crystal & symmetry & case & functional & result \\
\hline
Re₂GaAlGe₂ & No. 129 & - & r2SCAN & net moment 0.0 μB/atom \\
2H-MoTe₂ & No. 194 & two-dimensional structure, 1L & rev-vdW-DF2 & cleavage energy 0.4 J/m2 \\
CsTaBr₆ & No. 15 & - & HSEsol & net moment 0.0 μB/atom \\
CsNbBr₆ & No. 216 & - & r2SCAN+rVV10 & net moment 0.0 μB/atom \\